Formula	Symmetry	Method	Result
Y3PtO	Cmcm	DFT-r2SCAN	volume of the unit cell (20 atoms) 413.8 Å³; volume per atom 20.69 Å³
HfNSc	P3m1	PET-MAD-S 1.6 (machine-learned potential)	volume of the conventional unit cell (3 atoms) 46.62 Å³
Zr2TaC3	Immm	DFT-r2SCAN	volume of the conventional unit cell (Z = 2) 147.8 Å³
Be$_2$Pt$_3$Sr	P6/mmm	DFT-r2SCAN	unit cell volume 93.84 Å³; number of formula units Z 1
GeO$_{10}$SnW$_2$	Pm	DFT-PBE	unit cell volume 254.1 Å³; number of atoms in the cell 14
Ni	Fm-3m	PW91	unit cell volume (4 atoms) 43.64 Å³
BaGa$_6$Pd	P4/mmm	DFT-r2SCAN	unit cell volume (8 atoms) 161.7 Å³
AgGe$_2$Zr	P4/nmm	SevenNet-l3i5 (machine-learned potential)	cell volume 148.9 Å³; number of formula units Z 2
HfTe2	P-3m1	optB88-vdW	unit cell volume (3 atoms) 92.20 Å³
Pd$_4$S$_6$SeTe	P1	PET-MAD-S 1.6 (machine-learned potential)	conventional cell volume 257.8 Å³; number of atoms in the cell 12; volume per atom 21.49 Å³
Cl$_5$PSr$_4$	Immm	r2SCAN+rVV10	unit cell volume (Z = 2) 596.8 Å³; volume per atom 29.84 Å³
HfSi$_2$	P6/mmm	DFT-PBEsol	unit cell volume (Z = 1) 47.92 Å³
AgK$_5$O$_2$Pd	P4/mmm	SevenNet-0 (machine-learned potential)	cell volume 269.9 Å³; number of formula units Z 1
Sr-åkermanite (MgO$_7$Si$_2$Sr$_2$)	P-42$_1$m	DFT-r2SCAN	conventional cell volume 332.2 Å³; number of atoms in the cell 24
AsK$_2$Mn	P4/nmm	DFT-r2SCAN	unit cell volume (Z = 2) 314.2 Å³
As$_4$Co$_6$Sc	P-6m2	DFT-r2SCAN	unit cell volume 141.9 Å³; number of formula units Z 1